Simulation summary

cubic LaCd (100)/orthorhombic Sb2Se3 (100); r2SCAN+rVV10 with HSE06 band edges (remark: this method failed a lab check: a barrier's change between two metals on one substrate); Schottky barrier Φn 0.86 eV; Schottky barrier Φp 0.48 eV
anti-ThCr2Si2-type Gd2BiO2 (001)/cubic ZnGa2O4 (100); r2SCAN+rVV10 with HSE06 band edges (remark: this method failed a lab check: a barrier's change between two metals on one substrate; 4f levels left out); Schottky barrier Φn 0.215 eV; Schottky barrier Φp 4.20 eV
a-GaO1.29N0.14 on top of monolayer MoTe2; r2SCAN with hybrid band edges (remark: a learned potential made the glass; this method failed its lab check); conduction-band offset ΔEc (GaO1.29N0.14 relative to MoTe2) -0.488 eV; valence-band offset ΔEv (barrier for holes) 3.404 eV
face-centered cubic Au (100)/cubic SnF3 (100); r2SCAN+rVV10 with HSE06 band edges (remark: this method failed a lab check: a barrier's change between two metals on one substrate); Schottky barrier Φn 1.37 eV; Schottky barrier Φp 2.60 eV